First-principles data

- VNi (P4/mmm, tetragonal): DFT-r2SCAN shear modulus G 91.9 GPa, E-modulus 243 GPa, Poisson's ratio 0.32, crystal density 7.86 g/cc, K 225 GPa, elastic anisotropy index Aᵁ 3.3
- BiCoO(PO4) (P21/c): r²SCAN+U shear modulus G 45 GPa, E-modulus 115 GPa
- Mg4Ag2In5 (P2/m): DFT-r2SCAN shear modulus G 23.0 GPa, E-modulus 60.3 GPa, Poisson's ratio 0.31, crystal density 6.13 g/cc, K 53.3 GPa, elastic anisotropy index Aᵁ 0.16
- La3YCr4O16 (P1, triclinic): r²SCAN+U shear modulus G 44 GPa, E-modulus 117 GPa
- Tm6Ni2Sn (Immm, orthorhombic): DFT-r2SCAN shear modulus G 30.4 GPa, E-modulus 79.1 GPa, Poisson's ratio 0.30, crystal density 9.61 g/cc, K 66.2 GPa, elastic anisotropy index Aᵁ 0.10
- CaPtCd2 (Pnma, orthorhombic): DFT-r2SCAN shear modulus G 25 GPa, E-modulus 66 GPa
- V2Fe3Ni4 (C2/m): DFT-r2SCAN shear modulus G 81.6 GPa, E-modulus 213 GPa, Poisson's ratio 0.30, crystal density 8.10 g/cc, K 182 GPa, elastic anisotropy index Aᵁ 2.4
- LaMg2Ga (Cmcm): DFT-r2SCAN shear modulus G 29.7 GPa, E-modulus 73.8 GPa, Poisson's ratio 0.24, crystal density 4.33 g/cc, K 45.5 GPa, elastic anisotropy index Aᵁ 1.8
- DyRu2Ge2 (I4/mmm, tetragonal): DFT-r2SCAN shear modulus G 66.1 GPa, E-modulus 173 GPa, Poisson's ratio 0.31, crystal density 9.65 g/cc, K 149 GPa, elastic anisotropy index Aᵁ 0.18
- Ta3W2Mo4 (P-3m1): r²SCAN+rVV10 shear modulus G 116 GPa, E-modulus 303 GPa
- La4Rh2Au (I-42d, tetragonal): DFT-r2SCAN shear modulus G 11.8 GPa, E-modulus 33.2 GPa, Poisson's ratio 0.40, crystal density 8.35 g/cc, K 56.9 GPa, elastic anisotropy index Aᵁ 1.4
- Y2Fe2Ge2C (C2/m, monoclinic): DFT-r2SCAN shear modulus G 57.8 GPa, E-modulus 146 GPa, Poisson's ratio 0.27, crystal density 6.38 g/cc, K 103 GPa, elastic anisotropy index Aᵁ 1.5
- Pd13Ge2 (P-1, triclinic): DFT-r2SCAN shear modulus G 33 GPa, E-modulus 92 GPa
- delta-SrSiO3: DFT-r2SCAN shear modulus G 39 GPa, E-modulus 102 GPa
- Cs4Pb8Sn (I4mm, tetragonal): r²SCAN+rVV10 shear modulus G 3 GPa, E-modulus 8 GPa
- Pd(AsF6)2 (P-1): r²SCAN+rVV10 shear modulus G 10.0 GPa, E-modulus 25.9 GPa, Poisson's ratio 0.30, crystal density 4.21 g/cc, K 19.0 GPa, elastic anisotropy index Aᵁ 3.2